Task: estimate the PBEsol result for monoclinic Nb₂V₂Pt (Pm) (ordered, space group Pm, 52% unlike pairs).
Answer: formation energy -0.20 eV per atom

Task: estimate the r²SCAN result for tetragonal EuZnAsF (P4/nmm).
Answer: avg. on-site spring constant k of Eu 92 N/m, avg. on-site spring constant k of Zn 75 N/m, avg. on-site spring constant k of As 111 N/m and avg. on-site spring constant k of F 70 N/m

Q: What does r²SCAN give for tetragonal Ti₉V₂Co₂NiC₁₁ (P4/mmm) (remark: the magnetic order is undecided)?
A: The largest local moment is 1.70 μ_B, the μ_0M_s is 0.20 T, the Fermi-level spin polarization magnitude is 5 % and the E(lowest non-FM order) − E(FM) is -0.2 meV per magnetic atom.

Task: estimate the r²SCAN result for PtSn2 on AlSb(001).
Answer: interfacial energy γ 0.21 J/m²

Task: estimate the r²SCAN result for orthorhombic Ru₅Si₃ (Pbam).
Answer: plasma frequency 3.1 eV, rms Fermi velocity 0.26 ×10⁶ m/s, total DOS at the Fermi level (both spins) 0.71 per eV per atom, electron-phonon interaction constant λel-ph 0.69, electron-phonon coupling parameter for transport 0.72 and λtr-weighted median phonon energy 17 meV

Q: What does r²SCAN give for NaV(NH3)O3 (P63)?
A: The Vzz at the N nucleus is -3.17 ×10²¹ V/m², the η of the EFG at N is 0.00, the abs(CQ) for N is 1.57 MHz, the position of the highest-frequency peak in the nitrogen NQR spectrum is 1.18 MHz, the Vzz at the H nucleus is 2.91 ×10²¹ V/m² and the η of the EFG at H is 0.06.

Q: What does r²SCAN give for Li2MnNpS4 (P2/m)?
A: The calculated bandgap energy is 0.74 eV.

Task: estimate the r²SCAN result for hexagonal V₂RhC (P6₃/mmc).
Answer: average V Bader charge 1.32 e, average Rh Bader charge -0.89 e and average C Bader charge -1.75 e

Task: estimate the r²SCAN result for tetragonal Ba₂RhPd₃Sb₄ (P4̄m2).
Answer: electronic DOS at the Fermi energy 0.56 per eV per atom

Q: What does r2SCAN+rVV10 give for rhombohedral K₄U₃HfS₈ (R3̄m)?
A: The energy above the ground-state hull is 28 meV per atom, the atomization energy per atom is 5.05 eV per atom, the mass per unit volume is 5.38 g/cm3 and the formation energy with SOC is -1.726 eV per atom.

Task: estimate the r2SCAN and r2SCAN+rVV10 result for tetragonal ordered Cd₀.₅Zn₀.₅Se (P4̄m2) (remark: signs depend on the cell's orientation).
Answer: ionic part of the EO coefficient r51 0.72 pm/V and ionic part of the EO coefficient r13 0.31 pm/V

Q: What does r2SCAN with HSE06 band edges give for a chlorine substitutional on sulfur (Cl_{S}) in trigonal Ca₃SeS₂ (P3̄m1) (in the growth environment that most promotes this defect)?
A: The formation energy ΔEf with the Fermi level at the center of the bandgap is -1.23 eV.

Task: estimate the r2SCAN+rVV10 shifted to the HSE06 gap result for hexagonal ordered SrTe₀.₅S₀.₅ (P6₃/mmc).
Answer: calculated E_onset − Eg 0.69 eV, direct-transition absorption onset at α = 10 × 10⁴ cm⁻¹ 3.40 eV, direct absorption coefficient at 589 nm 0.00 per μm and photovoltaic efficiency limit of a 0.5 μm film from direct optical transitions 2.7 %

Q: What does r²SCAN give for C on O's site next to a vacancy of O in monoclinic ZrO2 (P21/c) (remark: C_O–v_O(+8) is lower with its parts further apart; the host may rearrange around C_O–v_O(+8); C_O–v_O(+8) may not be converged; C_O–v_O(+6) may not be converged)?
A: The (8+/6+) defect level above the top of the valence band is 0.59 eV.

Task: estimate the HSE06 result for K10Zn4Ge4Se3S14 (I-4m2).
Answer: calculated bandgap energy 2.89 eV

Task: estimate the r²SCAN result for Sc2SbS (Pnma).
Answer: abs(CQ) for S 1.77 MHz and position of the highest-frequency peak in the sulfur NQR spectrum 0.994 MHz

Q: What does r²SCAN give for orthorhombic Nb₃CuB₃ (Cmcm)?
A: The net spin moment is 0.00 μ_B/atom.

Q: What does r²SCAN give for orthorhombic LiWSbO₆ (110) (Pbcn) (LiO-terminated, with O beneath, from the bulk band edges)?
A: The E_vac − E_CBM is 4.58 eV.

Q: What does HSE06 give for α-PbBiVO₅?
A: The calculated bandgap energy is 4.00 eV.

Task: estimate the r2SCAN+rVV10 result for C3H7O8Yb (P-1).
Answer: bulk modulus B 29 GPa

Task: estimate the r²SCAN result for orthorhombic TiWRe (Cmcm).
Answer: bulk modulus B 262 GPa

Q: What does r²SCAN give for tetragonal MoPdPt₁₄ (P4/mmm)?
A: The cell volume per atom is 15.2 Å³/atom.

Q: What does r2SCAN+U give for monoclinic Mn₃TiTc₂O₉ (Cc)?
A: The mass per unit volume is 5.59 g/cm3 and the energy relative to competing phases is 30 meV per atom.

Q: What does r²SCAN give for orthorhombic Sc₃CuSe (Cmcm)?
A: The bulk modulus B is 78 GPa.